strained cells' levels (r2SCAN, without spin-orbit coupling) predicts that Pb4CaSe5 (P4/nmm) has a valence-band deformation potential of 2.8 eV.